DFT results

| crystal | space group | method | remark | result |
|---|---|---|---|---|
| FeInCr2O8 | C2/m | r2SCAN+U | - | magnetisation μ0M 0.23 T |
| BaMnSe3 | P2_1/m | r2SCAN+rVV10 | - | magnetisation μ0M 0.27 T; spin polarization at the Fermi level 99 % |
| Na2VCl6 | P2_1/c | r2SCAN+U | - | magnetisation μ0M 0.055 T |
| CaGd4ON4 | I4/m | r2SCAN | - | magnetisation μ0M 2.15 T |
| Ba2Sr4Bi3F2 | I4/mmm | r2SCAN+rVV10 | - | magnetisation μ0M 0.021 T; spin polarization at the Fermi level 62 % |
| RbLiPuBr5 | C2/c | r2SCAN+U | - | magnetisation μ0M 0.20 T |
| Na2CaMnF6 | R3 | r2SCAN+U | - | magnetisation μ0M 0.42 T |
| BaSr2CaZn | P4/mmm | r2SCAN | - | magnetisation μ0M 0.004 T; spin polarization at the Fermi level 46 % |
| Sc6NpO12 | R-3 | r2SCAN+U | - | magnetisation μ0M 0.052 T |
| Co6Pt12Cu | R-3 | r2SCAN | - | magnetisation μ0M 0.72 T; spin polarization at the Fermi level -32 % |
| Sc8CoAg2 | C2/m | r2SCAN | - | magnetisation μ0M 0.044 T; spin polarization at the Fermi level 64 % |
| YAgUS4 | Imma | r2SCAN+rVV10 | - | magnetisation μ0M 0.13 T; spin polarization at the Fermi level 100 % |
| Fe2CuGe | P-3m1 | r2SCAN | the magnetic order is undecided | magnetisation μ0M 0.00 T; spin polarization ratio at the Fermi energy (absolute value) 0.00 %; ferromagnetic stabilization energy relative to the lowest competing magnetic order -2 meV per magnetic atom |
| AgPdIrO6 | P-31c | r2SCAN | - | magnetisation μ0M 0.21 T; spin polarization at the Fermi level 41 % |
| Ti5FeRh6 | Immm | r2SCAN | - | magnetisation μ0M 0.11 T; spin polarization at the Fermi level -14 % |
| RbLi2PuI6 | R3 | r2SCAN+rVV10 | - | magnetisation μ0M 0.15 T |